DFT results

When Fr₄Pb₃Cl₁₀ (I4/mmm) is calculated with r²SCAN+rVV10, the 6s orbital population per Pb atom (occupied states) is 1.9, the DOS-weighted average of E − E_VBM over occupied Pb 6s states is -6.68 eV, the 6p orbital population per Pb atom (occupied states) is 1.3, the 3p orbital population per Cl atom (occupied states) is 5.6 and the DOS-weighted average of E − E_VBM over occupied Cl 3p states is -2.70 eV. We ran r²SCAN with HSE06 band edges on a Na interstitial (Naᵢ) in K₂Na₄Be₂O₅ (P4₂/mnm) (in the growth that favours it most) and found that its formation energy (charge +1, Fermi level at VBM) is -0.92 eV and its formation energy (charge 0, Fermi level at VBM) is 3.09 eV. When NiAl4 (Imma) is calculated with r2SCAN, the crystallographic density Dx is 3.61 g/cc, the energy above the convex hull of competing phases is 29 meV atom⁻¹, the cohesive energy Ec is 4.10 eV atom⁻¹ and the electronic density of states at the Fermi level N(EF) is 0.25 per eV per atom. When CaZnP2 (P21/m) (wavelength: 248) is calculated with HSE06 with independent particles, the α_HSE06(248 nm) is 124.18 per μm and the electronic dielectric constant ε∞ (HSE06, IPA) is 9.53. We ran r²SCAN+rVV10 shifted to the HSE06 gap on C₁₂H₁₆Br₂ (P2₁/c) and found that its long-wavelength refractive index is 1.84, its ion-clamped dielectric constant is 3.37, its index of refraction at 589 nm is 1.89, its static electronic birefringence is 0.255, its birefringence value (Δn) at λ = 589 nm is 0.311 and its Abbe number (νd) is 18. We ran r²SCAN+U on La₂AlVO₆ (P2₁/c) and found that its rate of change of the band gap with pressure is -12.2 meV/GPa, its computed ∂Eg/∂(ln V) is 2.27 eV, its computed dE_g^dir/d ln V is 2.27 eV, its d(log moment)/d(log volume) is 0.20 and its B is 186 GPa. When KRhAs₂O₇ (P-1) is calculated with r2SCAN, the 3p orbital population per K atom (occupied states) is 6.0, the DOS-weighted average of E − E_VBM over occupied K 3p states is -12.63 eV, the 4d orbital population per Rh atom (occupied states) is 7.2, the DOS-weighted average of E − E_VBM over occupied Rh 4d states is -2.01 eV, the 4s orbital population per As atom (occupied states) is 0.6 and the DOS-weighted average of E − E_VBM over occupied As 4s states is -10.21 eV. When Cr₂Rh₉Zn (P4/mmm) is calculated with r2SCAN, the plasma energy ħω_p is 4.10 eV, the root-mean-square Fermi velocity is 2.82 ×10⁵ m/s, the λ × ρ0 is 9.17 ×10⁻¹⁶ Ω m², the minimum plasma frequency is 2.96 eV, the max. plasma freq. is 4.57 eV and the ρλ along the most favorable axis is 7.60 ×10⁻¹⁶ Ω m². We ran r²SCAN+U on MgNiPdO₄ (Imma) (at 300 K) and found that its frequency below which phonons contribute 50% of κL is 66 cm^-1 and its frequency below which phonons contribute 90% of κL is 162 cm^-1. We ran r²SCAN+SOC on electrons in YScGe₂O₇ (C2) and found that its S (900 K, doping 1e+18 cm⁻³) is -547 μV/K, its S (900 K, doping 1e+19 cm⁻³) is -350 μV/K, its S (900 K, doping 1e+20 cm⁻³) is -167 μV/K and its S (900 K, doping 1e+21 cm⁻³) is -53 μV/K. When Ho₃Pt₄ (R-3) is calculated with r2SCAN, the incompressibility is 128 GPa. We ran r²SCAN+rVV10 on BiCO₃ (R-3m) (remark: without LO-TO splitting) and found that its highest-frequency Γ mode without LO–TO splitting is 1480 cm^-1. When the Li₅CuO₄ (100) surface (C2/m) (8.9 Å film) is calculated with HSE06, the surface formation energy is 1.50 J m-2. We ran r²SCAN+rVV10 on La8Sb3PTe4 (R-3m) (remark: metallic, and in good metals electrons carry most of the heat) and found that its ratio of bulk to shear moduli (K/G) is 1.84, its longitudinal wave velocity is 4.08 km/s, its transverse sound velocity is 2.29 km/s, its average sound velocity is 2.55 km/s, its Debye temperature (ΘD) is 235 K and its minimum phonon thermal conductivity is 0.46 W m⁻¹ K⁻¹. We ran r²SCAN+rVV10 on C6H4Cu2N4S2 (P21/c) (remark: without LO-TO splitting) and found that its highest-frequency Γ mode without LO–TO splitting is 3182 cm^-1. When LaZrAl₄ (F-43m) is calculated with r2SCAN, the imaginary dielectric function ε2 (interband only) at 0.5 eV is 64, the imaginary dielectric function ε2 (interband only) at 0.75 eV is 39, the imaginary dielectric function ε2 (interband only) at 1 eV is 32, the imaginary dielectric function ε2 (interband only) at 1.25 eV is 34, the imaginary dielectric function ε2 (interband only) at 1.5 eV is 40 and the imaginary dielectric function ε2 (interband only) at 2 eV is 33. When Se replacing I (Se_I) in hafnium tetraiodide (HfI₄) (C2/c) (site 8f at 0.06 0.12 0.62) is calculated with r²SCAN+rVV10 with HSE06 band edges, the charge-state transition level (+1/0) referenced to the VBM is 0.48 eV, the charge-state transition level (+1/0) under the CBM is 2.38 eV, the charge-state transition level (0/−1) referenced to the VBM is 0.82 eV and the charge-state transition level (0/−1) under the CBM is 2.04 eV. When TaTi₃C₂Si₂ (Pmm2) (at 6 GPa) is calculated with r2SCAN, the mean atomic volume is 13.4 Å3/atom. We ran r2SCAN on LuRh4B4-type TmRh₄B₄ and found that its PDOS(EF) of thulium 5d orbitals per eV per atom of Tm is 0.41, its PDOS(EF) of rhodium 4d orbitals per eV per atom of Rh is 0.51 and its PDOS(EF) of boron 2p orbitals per eV per atom of B is 0.23. We ran r2SCAN on Bi₂TeO₆ (P2₁/c) and found that its ratio of bulk to shear moduli (K/G) is 1.43, its longitudinal wave velocity is 2.86 km/s, its transverse sound velocity is 1.72 km/s, its average sound velocity is 1.90 km/s, its Debye temperature (ΘD) is 224 K and its minimum phonon thermal conductivity is 0.55 W m⁻¹ K⁻¹. We ran r2SCAN on N replacing O complexed with an interstitial H atom (N_O–Hᵢ) in β-gallium oxide (C2/m) (remark: N_O–H_i(+5) may not be converged) and found that its pairing energy (N_O⁺⁴ + Hᵢ⁺¹ ⇌ (N_O–Hᵢ)⁺⁵, energy released on pairing) is -1.10 eV. When C4H9PO4Se (Pc) is calculated with HSE06+D3, the computed Eg is 5.00 eV. When tetragonal FeGa₃(001) on top of cubic InP(100) is calculated with r²SCAN+rVV10, the shortest interfacial contact distance is 2.22 Å. When cubic Nb₃Ge(111) on top of rhombohedral NiBr₂(0001) is calculated with r²SCAN+rVV10, the shortest interfacial contact distance is 2.71 Å and the dipole potential step across the interface is -1.23 eV.